First-principles data

Compound & Space group & Theory & Result & experimental value \\
\hline
VPd8Pt2 & #12 & r²SCAN+SOC & magnetic anisotropy constant 0.44 MJ/m³; magnetic anisotropy energy 0.45 meV per magnetic atom & - \\
RaLa2FeS5 & #140 & r²SCAN+SOC & magnetic anisotropy constant 0.046 MJ/m³; magnetic anisotropy energy 0.064 meV per magnetic atom & - \\
TiCoNiSn & #216 & r²SCAN+SOC & magnetic anisotropy constant -0.086 MJ/m³; magnetic anisotropy energy -0.030 meV per magnetic atom & - \\
TaMnAl & #74 & r²SCAN+SOC & magnetic anisotropy constant 5.03 MJ/m³ & - \\
half-Heusler TiNiSb & - & r²SCAN+SOC & magnetic anisotropy constant -0.086 MJ/m³; magnetic anisotropy energy -0.028 meV per magnetic atom & - \\
Zr5FePb3 & #193 & r²SCAN+SOC & magnetic anisotropy constant 0.49 MJ/m³; magnetic anisotropy energy 0.61 meV per magnetic atom; spin magnetisation 0.06 T & - \\
BaSnVF6 & #1 & r²SCAN+SOC & magnetic anisotropy constant 0.011 MJ/m³; magnetic anisotropy energy 0.0091 meV per magnetic atom; spin magnetisation 0.25 T & - \\
Sr3MnSn2O9 & #164 & r²SCAN+SOC & magnetic anisotropy constant 0.011 MJ/m³; magnetic anisotropy energy 0.013 meV per magnetic atom & - \\
CrMnPt2 & Pmmm & r²SCAN+SOC & magnetic anisotropy constant 0.32 MJ/m³; magnetic anisotropy energy 0.057 meV per magnetic atom & - \\
AgCrO2F2 & P21/m & r²SCAN+SOC & magnetic anisotropy constant 0.20 MJ/m³; magnetic anisotropy energy 0.093 meV per magnetic atom & - \\
layered lithium chromium oxide & #166 & r²SCAN+SOC & magnetic anisotropy constant 0.19 MJ/m³; magnetic anisotropy energy 0.042 meV per magnetic atom & - \\
Co4RhPt3 & C2/m & r²SCAN+SOC & magnetic anisotropy constant 3.19 MJ/m³; magnetic anisotropy energy 0.52 meV per magnetic atom; magnetic anisotropy field 7.4 T; magnetic hardness parameter 1.86; bound on the energy product 231 kJ/m³; spin magnetisation 1.08 T & - \\
ZrFe2Pd8 & #12 & r²SCAN+SOC & magnetic anisotropy constant 0.23 MJ/m³; magnetic anisotropy energy 0.12 meV per magnetic atom; magnetic anisotropy field 1.1 T; magnetic hardness parameter 1.01; bound on the energy product 56 kJ/m³; spin magnetisation 0.53 T & - \\
MnGa4O8 & #12 & r²SCAN+SOC & magnetic anisotropy constant 0.11 MJ/m³; magnetic anisotropy energy 0.097 meV per magnetic atom; magnetic anisotropy field 1.1 T; magnetic hardness parameter 1.50; bound on the energy product 12 kJ/m³; spin magnetisation 0.25 T & - \\
MnScInSe3 & #11 & r²SCAN+SOC & magnetic anisotropy constant 0.099 MJ/m³; magnetic anisotropy energy 0.094 meV per magnetic atom & - \\
Sr2MgIrO6 & #225 & r²SCAN+SOC & magnetic anisotropy constant 5.71 MJ/m³; magnetic anisotropy energy 4.4 meV per magnetic atom & - \\
Ca2Mn2Ni15 & R-3m & r²SCAN+SOC & magnetic anisotropy constant 1.43 MJ/m³; magnetic anisotropy energy 0.13 meV per magnetic atom; magnetic anisotropy field 4.5 T; magnetic hardness parameter 1.69; bound on the energy product 125 kJ/m³; spin magnetisation 0.79 T & - \\
Fe2Co & #2 & r²SCAN+SOC & magnetic anisotropy constant 0.14 MJ/m³; magnetic anisotropy energy 0.0098 meV per magnetic atom; magnetic anisotropy field 0.14 T; magnetic hardness parameter 0.17; bound on the energy product 259 kJ/m³; spin magnetisation 2.47 T & Fe2Co (phase not stated): saturation magnetisation 2.43 T (298 K, saturation induction, approximate composition) \\
Ba2CoIr & #160 & r²SCAN+SOC & magnetic anisotropy constant 2.03 MJ/m³; magnetic anisotropy energy 1.7 meV per magnetic atom; magnetic anisotropy field 25 T; magnetic hardness parameter 7.71; spin magnetisation 0.21 T & - \\
Zr4Fe & I4/m & r²SCAN+SOC & magnetic anisotropy constant -0.13 MJ/m³; magnetic anisotropy energy -0.083 meV per magnetic atom & - \\
Rb5Fe3O6 & I-42d & r²SCAN+SOC & magnetic anisotropy constant -0.52 MJ/m³; magnetic anisotropy energy -0.30 meV per magnetic atom; spin magnetisation 0.13 T & - \\
Sr3Cr2NbO9 & P-3m1 & r²SCAN+SOC & magnetic anisotropy constant 0.36 MJ/m³; magnetic anisotropy energy 0.20 meV per magnetic atom & - \\
V12AlSn3 & Pmmm & r²SCAN+SOC & magnetic anisotropy constant 0.052 MJ/m³; magnetic anisotropy energy 0.0066 meV per magnetic atom & - \\
BaMnP2S8 & #147 & r²SCAN+SOC & magnetic anisotropy constant 0.048 MJ/m³; magnetic anisotropy energy 0.078 meV per magnetic atom; spin magnetisation 0.13 T & - \\